monoclinic Ga2S3 (Cc), Si on Ga's site, site 4a at 0.16 0.4 0.49, in the growth that favours it most / r2SCAN with HSE06 band edges (remark: further charges may be stable) / formation energy (E_F = E_g/2) 0.72 eV
triclinic C21H14BrClN2 (No. 2), F_Cl defect, in equilibrium with the phases into which the crystal would decompose / r2SCAN+rVV10 with HSE06 band edges / formation energy (E_F = E_g/2) -0.07 eV